T2-MgAl2C2 in P-3m1; PET-OMat-S (machine-learned potential); unit-cell volume (Z = 1): 57.70 Å³
Ag3NbTe4 in P-43m; r2SCANh; unit cell volume: 266.8 Å³; number of formula units Z: 1
CuSe2Br in P21/c; r2SCAN+rVV10; unit cell volume: 400.2 Å³; number of atoms in the cell: 16
sodium lanthanum tungstate in I4/m; DFT (r2SCAN); unit cell volume (24 atoms): 332.2 Å³
SnBiP in C2/m; r2SCAN+rVV10; cell volume V: 322.2 Å³; number of atoms in the cell: 12
Mn2TiO6 in P1; r2SCAN+rVV10; unit-cell volume: 173.3 Å³; number of formula units Z: 2
YRuCoB2 in I-4m2; DFT (r2SCAN); cell volume V (10 atoms): 131.5 Å³; volume per atom: 13.15 Å³
zincblende beryllium sulfide; vdW-DF2; unit-cell volume (Z = 4): 119.9 Å³; volume per atom: 14.99 Å³
RhB in F-43m; r2SCAN+rVV10; unit cell volume: 99.04 Å³; number of formula units Z: 4
ZrNbCN in R3m; DFT-PBEsol; conventional cell volume (hexagonal axes, 12 atoms): 137.5 Å³
Sc2GaAl2N5 in R3m; DFT-PBEsol; unit-cell volume (hexagonal axes): 290.1 Å³; number of atoms in the cell: 30
CrCo2 in Immm; DFT-PBEsol; unit cell volume (6 atoms): 61.90 Å³
Li2BaSe2 in P-3m1; DFT-PBEsol; unit cell volume: 124.1 Å³; number of formula units Z: 1
AgCuZnSnTe4 in I-4; DFT (r2SCAN); unit cell volume (16 atoms): 485.6 Å³; volume per atom: 30.35 Å³
Cs6PtTe2 in Fm-3m; DFT-PBE; unit cell volume (36 atoms): 1809 Å³
Pd2CuIn in P4/mmm; DFT (r2SCAN); cell volume: 60.98 Å³; number of formula units Z: 1; volume per atom: 15.24 Å³
K2As3 in Fmmm; DFT (r2SCAN); volume of the conventional unit cell: 1278 Å³; number of formula units Z: 8; volume per atom: 31.96 Å³
potassium cyanide in Cc; DFT-PBEsol; cell volume V: 265.2 Å³; number of atoms in the cell: 12; volume per atom: 22.10 Å³
HgPb5Bi2 in Pmmm; r2SCAN+rVV10; unit cell volume: 241.1 Å³; number of atoms in the cell: 8
CsK3Ag2Sb2 in Pm; DFT (r2SCAN); unit cell volume: 291.8 Å³; number of formula units Z: 1
PbPd2O4 in I41/a; DFT (r2SCAN); conventional cell volume (Z = 4): 342.2 Å³
Ag3SbS2Se2 in C2; hybrid DFT (HSE06); volume of the unit cell (Z = 2): 419.2 Å³
PdNiInSn in F-43m; DFT-PBEsol; unit cell volume (Z = 4): 263.6 Å³
K3Si3B2O10Cl in I-4; DFT (r2SCAN); volume of the conventional unit cell: 1039 Å³; number of atoms in the cell: 76; volume per atom: 13.67 Å³